{"formula": "Ni₂CuIn", "sg": "P4/mmm, no. 123", "xc": "MACE-MPA-0 (machine-learned potential)", "unit-cell volume (Z = 1) [Å³]": 53.65}
{"formula": "Zr₂MoO₇", "sg": "P2₁/c, no. 14", "xc": "DFT-r2SCAN", "unit-cell volume (40 atoms) [Å³]": 479.6}
{"formula": "TaNb₂WC₄", "sg": "R3m, no. 160", "xc": "DFT (LDA)", "unit-cell volume (hexagonal axes, 24 atoms) [Å³]": 258.1}
{"formula": "Co₂Al", "sg": "Pnma, no. 62", "xc": "DFT-r2SCAN", "unit-cell volume [Å³]": 141.7, "number of formula units Z": 4}
{"formula": "BaCa2LaNi", "sg": "P4/mmm", "xc": "DFT-PBEsol", "unit-cell volume [Å³]": 176.6, "number of atoms in the cell": 5, "volume per atom [Å³]": 35.33}
{"formula": "BaOs2P2", "sg": "I4/mmm", "xc": "DFT-r2SCAN", "unit-cell volume (Z = 2) [Å³]": 201.5}
{"formula": "InGa₂P₃", "sg": "R3, no. 146", "xc": "DFT-PBEsol", "unit-cell volume (hexagonal axes) [Å³]": 795.2, "number of formula units Z": 6}
{"formula": "Ni₄GeSi₃", "sg": "R3, no. 146", "xc": "DFT (LDA)", "unit-cell volume (hexagonal axes) [Å³]": 270.2, "number of formula units Z": 3, "volume per atom [Å³]": 11.26}
{"formula": "Ra3Fe2CmO9", "sg": "P-3m1", "xc": "r2SCAN+U", "unit-cell volume [Å³]": 214.9, "number of atoms in the cell": 15}
{"formula": "SrCu₃", "sg": "P6₃/mmc, no. 194", "xc": "DFT-r2SCAN", "unit-cell volume [Å³]": 157.8, "number of formula units Z": 2}
{"formula": "CdMg₂SO₂", "sg": "Cm, no. 8", "xc": "MACE-MPA-0 (machine-learned potential)", "unit-cell volume [Å³]": 398.0, "number of atoms in the cell": 24}
{"formula": "In3GaN2As2", "sg": "Cm", "xc": "DFT-HSE06", "unit-cell volume [Å³]": 316.2, "number of formula units Z": 2, "volume per atom [Å³]": 19.76}